[r2SCAN meta-GGA] Ta3C in No. 166: plasma frequency = 4.09 eV, rms Fermi velocity = 4.68 ×10⁵ m/s, resistivity times mean free path = 14.4 ×10⁻¹⁶ Ω m², lowest plasma frequency = 2.84 eV, highest plasma frequency = 4.59 eV, resistivity times mean free path along best axis = 11.5 ×10⁻¹⁶ Ω m²
[r2SCAN meta-GGA] Ba4BiScTi4O15 in No. 65: field gradient Vzz (Bi) = -4.39 ×10²¹ V/m², field gradient's asymmetry (Bi) = 0.22, quadrupole coupling size (Bi) = 44.8 MHz, highest NQR line (Bi) = 7.44 MHz, field gradient Vzz (Sc) = -5.13 ×10²¹ V/m², field gradient's asymmetry (Sc) = 0.46
[r2SCAN+rVV10 shifted to the HSE06 gap] C15H15N5O2 in No. 2: computed onset above band gap = 0.00 eV, onset of direct absorption at 10 per μm = 2.12 eV, efficiency of an ideal solar cell 0.5 μm thick by direct absorption = 21.2 %
[r2SCAN+rVV10] Na2CeHfSe4 in No. 10: energy of formation = -1.65 eV/atom
[DFT (PBEsol)] Sc2S3 in No. 12: lowest optical phonon at the zone centre (negative if imaginary) = 129.4 cm⁻¹, mean lattice thermal conductivity at 300 K = 5.622 W/(m K), mean lattice thermal conductivity at 300 K with a single isotope of each element = 5.639 W/(m K)
[r2SCAN+U] PdCrF6 in No. 2: volume = 12.0 Å³/atom
[r2SCAN on a learned potential's paths] In in I4/mmm, In migration by the interstitial mechanism, path: the easiest that leads in all three directions: migration barrier in all three directions = 0.04 eV
[r2SCAN+rVV10] BaGaBi in No. 186: states at Fermi level with spin-orbit coupling = 0.09 per eV per atom